First-principles data

LaRhSn3 (space group P2/m) / r²SCAN / wavelength of the dip in reflectivity: 480 nm / dip reflectance: 43 %
CrMnRhGe (space group F-43m) / r²SCAN / wavelength of the dip in reflectivity: 480 nm / dip reflectance: 42 %
Th2CuC2 (space group I4/mmm) / r²SCAN / wavelength of the dip in reflectivity: 390 nm / dip reflectance: 35 %
In2Sn (space group Fm-3m) / r²SCAN / wavelength of the dip in reflectivity: 570 nm / dip reflectance: 60 %
Ba2AuZn3In4 (space group P-4m2) / r²SCAN / wavelength of the dip in reflectivity: 410 nm / dip reflectance: 53 %
Ti6FeTe2 (space group P-62m) / r²SCAN / wavelength of the dip in reflectivity: 530 nm / dip reflectance: 50 %
Li13Si4 (space group Pbam) / r²SCAN / wavelength of the dip in reflectivity: 420 nm / dip reflectance: 37 %
YScAuZn (space group F-43m) / r²SCAN / wavelength of the dip in reflectivity: 440 nm / dip reflectance: 33 %
YCuGa2 (space group Cmmm) / r²SCAN / wavelength of the dip in reflectivity: 500 nm / dip reflectance: 41 %
Ba2Pt (space group P42/mnm) / r²SCAN / wavelength of the dip in reflectivity: 440 nm / dip reflectance: 17 %
AgAu4Zn10 (space group R-3m) / r²SCAN / wavelength of the dip in reflectivity: 420 nm / dip reflectance: 59 %
TiCoRuZn (space group P4mm) / r²SCAN / wavelength of the dip in reflectivity: 600 nm / dip reflectance: 51 %
Ca3CuIn3Si2 (space group P-62m) / r²SCAN / wavelength of the dip in reflectivity: 400 nm / dip reflectance: 52 %
Sr5Al5Si (space group P-6m2) / r²SCAN / wavelength of the dip in reflectivity: 400 nm / dip reflectance: 49 %
TiTa5Nb4 (space group C2/m) / r²SCAN / wavelength of the dip in reflectivity: 550 nm / dip reflectance: 43 %
La8RuRh2 (space group C2/m) / r²SCAN / wavelength of the dip in reflectivity: 400 nm / dip reflectance: 47 %
Heusler LuPd2In (space group Fm-3m) / r²SCAN / wavelength of the dip in reflectivity: 430 nm / dip reflectance: 23 %
Sr2MgPt2 (space group Immm) / r²SCAN / wavelength of the dip in reflectivity: 500 nm / dip reflectance: 35 %
Zn5Ga (space group Cmmm) / r²SCAN / wavelength of the dip in reflectivity: 500 nm / dip reflectance: 77 %
Sr2MgZn2 (space group P4/mbm) / r²SCAN / wavelength of the dip in reflectivity: 520 nm / dip reflectance: 47 %
MgAg2Cd (space group Fm-3m) / r²SCAN / wavelength of the dip in reflectivity: 580 nm / dip reflectance: 43 %
Fe5Ir (space group Cmmm) / r²SCAN / wavelength of the dip in reflectivity: 400 nm / dip reflectance: 49 %
Sc6ZnAs2 (space group P-62m) / r²SCAN / wavelength of the dip in reflectivity: 460 nm / dip reflectance: 33 %
SrGaSn (space group P-6m2) / r²SCAN / wavelength of the dip in reflectivity: 680 nm / dip reflectance: 32 %